DFT results

formula & symmetry & theory & vibrational entropy (50 K) [J/(mol K)] & vibrational entropy (100 K) [J/(mol K)] & vibrational entropy (200 K) [J/(mol K)] & vibrational entropy (298 K) [J/(mol K)] & vibrational entropy (600 K) [J/(mol K)] & vibrational entropy (1000 K) [J/(mol K)] \\
\hline
Cu2MgSiTe4 & I-42m & r2SCAN+rVV10 & 50.4 & 123.2 & 232.0 & 304.8 & 440.0 & 540.8 \\